1. As1 Sb1 Se3 [Pnma]: r²SCAN+D4 vacuum level offset ΔE_vac between the two sides of an isolated layer 0.00 eV